| formula | symmetry | system | theory | result |
|---|---|---|---|---|
| InZn<sub>2</sub>AgTe<sub>4</sub> | I-42m | - | r²SCAN+rVV10 | effective mass of holes in the a–b plane 0.46 m₀; hole mass parallel to the c-axis 0.54 m₀ |
| TaZr<sub>2</sub>HfN<sub>4</sub> | P3m1 | - | RPA@r²SCAN | heat of formation -1.6 eV/atom |
| MoSeI | F-43m | - | hybrid DFT (HSE06) | calculated minimum vertical gap between the valence and conduction bands 1.83 eV; calculated band gap including spin-orbit coupling 1.66 eV; calculated SOC-corrected minimum direct gap 1.76 eV |
| Mo<sub>7</sub>Ti | P4/mmm | - | DFT (r2SCAN) | K<sub>0</sub> 252 GPa |
| ScAlO<sub>3</sub> (scandium orthoaluminate) | P2<sub>1</sub>/m | +3% equibiaxial strain in (100) | r²SCAN+D3(BJ)-ATM | lowest optical phonon frequency at Γ (imaginary shown as negative) 127.0 cm⁻¹; average ε<sub>∞</sub> 3.342; directionally averaged long-wavelength refractive index 1.828 |
| Lu3SbO7 | Cmcm | - | hybrid DFT (HSE06) | calculated band gap 4.6 eV |
| monazite europium orthophosphate | - | - | r²SCANh | elastic stiffness constant C<sub>33</sub> 203 GPa; elastic stiffness constant C<sub>44</sub> 59.3 GPa; elastic stiffness constant C<sub>66</sub> 56.1 GPa |
| AgAl5 | P-3m1 | - | DFT (PBEsol) | average DOS within approximately ±0.2 eV of the Fermi level 0.400 states/eV per atom; isotropically averaged Drude plasma energy 8.877 eV; ω<sub>p</sub> (basal plane) 9.307 eV; c-axis unscreened plasma energy 7.947 eV; direction-averaged ρλ 7.230 10⁻¹⁶ Ω m²; basal-plane ρλ 6.635 10⁻¹⁶ Ω m² |